Computed values

Task: estimate the r2SCAN meta-GGA result for Ba3In2WO9 (Immm, no. 71).
Answer: W–O nearest-neighbor distance 1.91 Å, In–O nearest-neighbor distance 2.02 Å and Ba–O nearest-neighbor distance 2.82 Å

Task: estimate the r2SCAN meta-GGA result for ordered PtGe0.5Si0.5 (P21/m, no. 11).
Answer: DOS at EF 0.23 per eV per atom

Q: What does HSE06 hybrid DFT give for an In-site vacancy (V_In) in In2Te2Se (Cc, no. 9) (site at 0 0.09 0, multiplicity 4, Wyckoff letter a)?
A: The trap level Et − Ev (+/-) is 0.57 eV, the trap depth Ec − Et (+/-) is 1.12 eV, the trap level Et − Ev (-/3-) is 1.54 eV and the trap depth Ec − Et (-/3-) is 0.14 eV.

Task: estimate the r²SCAN, with independent particles result for Fe6CoGe (Fm-3m, no. 225).
Answer: k (film, λ = 365 nm) 2.95 and n_film(365 nm) 2.20

Task: estimate the r²SCAN+rVV10 result for I-42m Cu2HgGeS4(001) on Pm-3m SrTiO3(100).
Answer: ideal work of separation (W_sep) 0.874 J m⁻², shortest film–substrate distance 1.93 Å and interface dipole potential -0.212 eV

Q: What does BEEF-vdW give for ordered Si0.5Ge0.5 (Fmmm, no. 69) (under 3 GPa)?
A: The volume per atom is 22.4 Å3/atom.

Q: What does r2SCAN meta-GGA give for SnBi2Sb2 (P-3m1)?
A: The formation energy is 0.01 eV per atom.

Task: estimate the r2SCAN meta-GGA result for Sr3Pd3Sn (Cmcm).
Answer: free-carrier plasma energy without interband screening 2.73 eV, minimum unscreened ħω_p over polarizations 1.57 eV, lowest plasmon frequency 10.15 eV, localized surface plasmon resonance quality factor −ε1/ε2 at 633 nm 0.41, absorptance averaged over the solar spectrum in the opaque limit 43 % and daylight transmittance of a 10 nm film 41 %